First-principles data

Ba2Ca2Hg (I4/mmm) was studied in r²SCAN, where its magnetic moment equals 0.00 μB per formula unit.
Ga16NiO40Sn7 (No. 1) was studied in r2SCANh, where its magnetic moment equals 0.00 μB per formula unit.